Computed values

- melt-quenched amorphous (SiO2)0.67(ZrO2)0.249(B2O3)0.081: r2SCAN+rVV10 (remark: a learned potential made the glass; the cells have voids) harmonic heat capacity (100 K) 0.241 J/(g K), harmonic heat capacity (150 K) 0.369 J/(g K), harmonic heat capacity (200 K) 0.475 J/(g K), harmonic heat capacity (250 K) 0.563 J/(g K), harmonic heat capacity (300 K) 0.636 J/(g K), harmonic heat capacity (400 K) 0.746 J/(g K)
- rhombohedral Te2Se (space group R3m, no. 160), -2.4% biaxial strain parallel to (0001): M05-2X calculated smallest direct gap 2.909 eV
- trirutile Ta2CoO6: r2SCAN+U energy above hull 0.0 meV/atom, density 8.31 g/cm³, formation energy with spin-orbit coupling -2.811 eV/atom
- tetragonal Ga2ZnCo4Fe (space group P4/mmm, no. 123): PBEsol shear modulus (Hill average) 87.87 GPa, Young's modulus (Hill average) 230.9 GPa, elastic constant C11 364.2 GPa, elastic constant C12 82.44 GPa, elastic constant C13 175.8 GPa, elastic constant C33 261.7 GPa
- triclinic PbAg2BeTe3Se (space group P1, no. 1): SCAN+rVV10 density of states within about 0.2 eV of the Fermi level 0.108 states/eV per atom
- monoclinic Sn2InCeBr8 (space group P2/m, no. 10): r2SCAN+U calculated band gap 1.64 eV
- trigonal Zn4Hg4S7Se (space group P3m1, no. 156): r²SCAN formation energy -0.57 eV per atom
- tetragonal InBP2 (space group I-42d, no. 122), temperature: 300, bands: hse06, carriers: holes, doping: 19: perturbation theory (r2SCAN) electronic permittivity, as AMSET was given it 10.9
- amorphous Si4O5N2, Co on Si's site, mean over sites: HSE06 (remark: this method missed its lab check in oxides; a learned potential made the glass; HSE06 spreads holes too much in silica; only 3 of 6 sites gave a value) vertical level above valence band (charge -1 to 0) 0.60 eV, vertical level below conduction band (charge -1 to 0) 5.15 eV
- TaPd2 (space group Immm), (010) surface, 7.7 Å film: HISS density of states within about 0.2 eV of the Fermi level 0.542 states/eV per atom
- tetragonal Cu2Ge (space group I4/mmm, no. 139): r²SCAN (remark: elastically unstable) density 8.39 g/cm³
- triclinic Hf3CeO8 (space group P-1, no. 2), Hf monovacancy, 2i site at (0.23, 0.71, 0.99), under the growth conditions most favorable for the defect: r2SCAN with HSE06 band edges (remark: further charges may be stable) formation energy with Fermi level at valence band top (charge +2) 4.05 eV, formation energy with Fermi level at valence band top (charge +1) 4.51 eV, formation energy with Fermi level at valence band top (charge 0) 5.94 eV, formation energy with Fermi level at valence band top (charge -1) 7.60 eV, formation energy with Fermi level at valence band top (charge -2) 9.39 eV, formation energy with Fermi level at valence band top (charge -4) 12.90 eV
- triclinic Li2VF5·H2O (space group P-1, no. 2): r2SCAN+U volume 10.0 Å³ per atom
- LaInS3 (space group Pnma): r²SCAN highest polar longitudinal frequency 324 cm-1
- hexagonal W3Ti2C2N3 (space group P-6m2, no. 187): SCAN volume 10.2 Å³ per atom
- trigonal FeLiF6 (space group P312, no. 149): PBEsol magnetic moment 0.38 μB per atom